Simulation summary

ZnGa2SiAs4 (I-42m), Si vacancy by r²SCAN with HSE06 band edges -> E(4-/3-) - E_VBM 1.57 eV, E_CBM - E(4-/3-) 0.10 eV
Tl₂MnSiSe₄ (I4̄2m, tetragonal) by r²SCAN+rVV10 -> energy separation to the next valence band of the same spin 0.01 eV
Ba₂RhZn₄ (I4/mmm, tetragonal) by DFT (r2SCAN) -> reflectance at a wavelength of 450 nm 37 %, reflectance at a wavelength of 550 nm 37 %, reflectance at a wavelength of 633 nm 37 %, reflectance at a wavelength of 650 nm 37 %
Si₆CSn₃Ge₂ (C2, monoclinic) by MS2 (remark: doubtful: it includes the strain energy of another functional's geometry) -> mixing energy relative to Si₆CGe₅ and Si₆CSn₅ in the C2 structure 56.83 meV per atom
Mg2Si2As3P (C2) by r²SCAN+SOC -> VB split-off energy 0.23 eV, valence-band spin-splitting energy 4 meV, linear-in-k valence-band spin-splitting parameter 0.16 eV Å, conduction-band spin splitting 0.00 meV
R-3m SrSn2As2(0001) on I4/mmm Sr2ZnN2(001) by r²SCAN+rVV10 (remark: this method failed a lab check: work of separation) -> work of separation 0.55 J/m²
36H-silicon carbide (P3m1, trigonal), (0001) biaxial strain, ε = +0.5% by hybrid DFT (HSE06) -> theoretical min. direct gap 3.935 eV; vs experiment: unstrained SiC (cubic, F-43m): smallest direct gap 6.0 eV (300 K)
TaZn₂Ga (P4/mmm, tetragonal) by the Boltzmann equation for a metal (r²SCAN, scaled by Ziman's formula, with PBEsol's spin-orbit correction) -> r2SCAN Ziman electron-phonon resistivity at 77 K, SOC-corrected where applicable 1.06 micro-ohm cm
Cu₃VSe₂Te₂ (R3m, rhombohedral) by MACE-MPA-0 (machine-learned potential) -> isotropic shear modulus μ (Hill approximation) 19.27 GPa, Young's modulus (Voigt–Reuss–Hill average) 46.98 GPa, maximum zone-centre phonon frequency ω_max of the modelled cell 321.3 cm-1, configurational energy (Cmm2 ordering taken as zero) 4.672 meV per atom, ν (Hill average) 0.219, aggregate compressional wave velocity V_P 3.110 km/s
pseudocubic Si₃P₄ (P4̄3m, cubic), at T = 600 K by DFT (r2SCAN) -> percentage ratio of third-order to harmonic forces under classical thermal sampling 22, percent 4-phonon contribution to τ⁻¹ of heat-carrying phonons 9, percentage contribution of tunneling to thermal conductivity 1
TlSbP2Se6 (P21), F on Se's site, site 2a at 0.09 0.7 0.23, in the growth that favours it most by r²SCAN+rVV10 with HSE06 band edges -> formation energy with the Fermi level at midgap 0.86 eV
cubic cesium silver bismuth bromide by DFT (LDA) -> volume per atom 34 Å³ per atom
lithium hexafluoroplumbate (P3̄1m, trigonal) by RPA@r²SCAN (remark: doubtful: it includes the strain energy of another functional's geometry) -> ΔH_f -2.5 eV per atom
Ag₂GeSbTe₄ (P2/m, monoclinic) by r²SCAN+rVV10 (remark: metallic, and in good metals electrons carry most of the heat) -> B/G ratio 2.32, longitudinal sound velocity 3.66 km/s, v_t 1.91 km/s, mean sound speed 2.14 km/s, Debye temperature 214 K, minimum lattice thermal conductivity 0.47 W m-1 K-1
La₃VO₆ (Cmc2₁, orthorhombic) by r²SCAN+U and HSE06 -> maximum polar-mode LO frequency ω_LO 654 cm-1
P-31m Ta2N(0001) on F-43m InSb(111)A by r²SCAN+rVV10 (remark: this method failed a lab check: work of separation) -> work of separation 2.87 J/m²
MnPdGe (Ima2, orthorhombic) by DFT (r2SCAN) -> K_0 124 GPa
trinickel aluminide (Fm3̄m, cubic) by AM05 -> electronic DOS in a window of about ±0.2 eV centered on the Fermi energy 0.724 states/eV per atom, Fermi velocity averaged over the Fermi surface 2.968 10⁵ m/s
C7H5NO3S (P21/c) by r²SCAN+rVV10 -> a-axis electron effective mass 5.4 m_e, electron m* (∥ b) 26 m_e
silver(II) nitrate (P2₁/c, monoclinic) by r²SCAN+rVV10 -> average on-site IFC (Ag) 168 N/m, average on-site IFC (N) 892 N/m, average on-site IFC (O) 382 N/m
lithium sulfide (111) on top of Ag₂BaGeS₄ (100) by r²SCAN+rVV10 with HSE06 band edges -> valence-band offset (Li₂S minus Ag₂BaGeS₄) -0.49 eV, conduction-band offset (Li₂S minus Ag₂BaGeS₄) 2.21 eV
BaPdZnIn2 (P4/nmm) by DFT (r2SCAN) -> Drude plasma frequency 4.15 eV, Fermi velocity v_F (rms) 5.02 ×10⁵ m/s, ρ·λ 15.7 ×10⁻¹⁶ Ω m², lowest plasma frequency ω_p 2.53 eV, highest plasma frequency ω_p in any direction 4.76 eV, ρ × λ (best axis) 12.0 ×10⁻¹⁶ Ω m²
Sr₂Np₂O₇ (P2₁/m, monoclinic) by r²SCAN+U -> mean Bader atomic volume of strontium 16.8 Å^3, mean Bader atomic volume of neptunium 15.6 Å^3, mean Bader atomic volume of oxygen 15.2 Å^3
Sc6RuZn5 (Cmmm), (100) surface, ending in Sc6RuZn5 over Sc6RuZn5 by DFT (r2SCAN) -> electron work function 3.8 eV